First-principles data

r2SCAN+U run on Ba₂CePuO₆ (P2₁/c) finished: conventional cell volume = 340.6 Å³, number of atoms in the cell = 20
DFT (PBEsol) run on Ti₅Te₄ (I4/m) finished: conventional cell volume = 371.5 Å³, number of atoms in the cell = 18, volume per atom = 20.64 Å³
r2SCAN+U run on Hf₂TiO₅ (Amm2) finished: cell volume = 217.8 Å³, number of formula units Z = 2
r2SCAN meta-GGA run on Pt₃Cu₇ (C2/m) finished: cell volume V = 254.0 Å³, number of atoms in the cell = 20, volume per atom = 12.70 Å³